First-principles data

Crystal  Space group  Method  Unit cell volume [Å³]  Number of formula units Z  Volume per atom [Å³]
AlRh2NiC  P4/mmm  MACE-MPA-0 (machine-learned potential)  60.59  1  12.12